First-principles data

PBE+D3(BJ) gives W₃HfS₄Se₄ (P6̄m2, #187) a unit cell volume (12 atoms) of 233.9 Å³. r2SCAN+U+rVV10 gives lithium manganese(III) oxide (Cm, #8) a cell volume of 370.0 Å³ and a number of atoms in the cell of 40. DFT-r2SCAN gives Al₂PBi (R3m, #160) a unit cell volume (hexagonal axes, 12 atoms) of 310.3 Å³ and a volume per atom of 25.86 Å³. DFT-PBEsol gives Ga2Al3As5 (Cm) (remark: doubtful: it relaxed to a cell whose proportions differ from the given one's by over 8%) a cell volume (20 atoms) of 456.7 Å³. DFT-r2SCAN predicts that La₄Lu (I4/m, #87) has a conventional cell volume (Z = 2) of 359.3 Å³. rev-vdW-DF2 predicts that SiH (P3̄m1, #164) has a unit cell volume (Z = 2) of 64.61 Å³ and a volume per atom of 16.15 Å³. MACE-MPA-0 (machine-learned potential) predicts that monoclinic dicopper tin trisulfide has a volume of the conventional unit cell of 488.6 Å³ and a number of formula units Z of 4. SevenNet-0 (machine-learned potential) gives RbVSe₂ (I4̄m2, #119) a volume of the conventional unit cell of 234.7 Å³ and a number of atoms in the cell of 8. DFT-r2SCAN gives Mo (Im-3m) a unit cell volume of 31.38 Å³, a number of atoms in the cell of 2 and a volume per atom of 15.69 Å³. DFT-PBEsol gives CoVRhSe4 (Cm) a volume of the conventional unit cell (Z = 2) of 231.3 Å³. SCAN predicts that beryllium sulfide (P4₂/mnm, #136) has a conventional cell volume (Z = 4) of 120.7 Å³ and a volume per atom of 15.09 Å³. LAK gives TaCr₂Mn (F4̄3m, #216) a unit cell volume of 213.1 Å³ and a number of atoms in the cell of 16. DFT-r2SCAN gives Ag₅Au₃ (Cmmm, #65) a cell volume of 277.8 Å³ and a number of formula units Z of 2. DFT-r2SCAN gives ScTi₁₀As₁₂ (P3m1, #156) a unit cell volume (23 atoms) of 412.8 Å³ and a volume per atom of 17.95 Å³. GAM predicts that vanadium digermanide (P6₂22, #180) has a conventional cell volume (Z = 3) of 125.7 Å³. SevenNet-l3i5 (machine-learned potential) gives Ba₁₀InAl₁₀Bi (Pmm2, #25) a volume of the unit cell of 727.9 Å³ and a number of formula units Z of 1. r2SCAN+rVV10 predicts that silver aluminum sulfide (Pna2₁, #33) has a unit cell volume (Z = 4) of 336.6 Å³. rev-vdW-DF2 gives SnW₃S₇Se (P3m1, #156) a unit cell volume (12 atoms) of 231.8 Å³. GFN1-xTB (tight binding) predicts that β-silicon nitride has a unit-cell volume of 158.6 Å³ and a number of formula units Z of 2. DFT-r2SCAN predicts that Au₆Cu₇ (R3̄m, #166) has a cell volume (hexagonal axes) of 558.3 Å³ and a number of formula units Z of 3. r2SCAN+D3 gives RbC8 (Fddd) a volume of the unit cell (Z = 8) of 948.2 Å³. r2SCAN+U gives Na₃Mn(BO₃)(PO₄) (P2₁/m, #11) a unit-cell volume (Z = 2) of 307.1 Å³ and a volume per atom of 11.81 Å³. r2SCAN+rVV10 predicts that Cs₃BaHg₂Cl₉ (P3̄m1, #164) has a unit cell volume (Z = 1) of 497.4 Å³ and a volume per atom of 33.16 Å³. DFT-PBEsol gives Ag2CuIn9 (C2/m) a conventional cell volume (Z = 2) of 544.9 Å³. DFT-PBEsol gives Cd₄TaNbO₉ (P3c1, #158) a volume of the conventional unit cell (Z = 2) of 389.3 Å³. DFT-r2SCAN predicts that GaAlN2 (P3m1) has a cell volume V of 43.60 Å³ and a number of atoms in the cell of 4. DFT-HSE06 gives PdZn5 (Amm2) a volume of the unit cell (12 atoms) of 173.4 Å³. DFT-HSE06 predicts that γ2-CoZn₁₃ has a conventional cell volume of 402.6 Å³ and a number of formula units Z of 2. DFT-PBE gives CaIrSi₃ (I4mm, #107) a volume of the unit cell of 176.9 Å³ and a number of formula units Z of 2. DFT-PBEsol gives MgZn₂S₃ (P3m1, #156) a unit cell volume of 121.3 Å³ and a number of formula units Z of 1. optB88-vdW predicts that LiAu₂ (P3̄m1, #164) has a cell volume of 49.46 Å³, a number of formula units Z of 1 and a volume per atom of 16.49 Å³. DFT-r2SCAN gives Ta₄CN₃ (Pm3̄m, #221) a volume of the unit cell (8 atoms) of 85.92 Å³.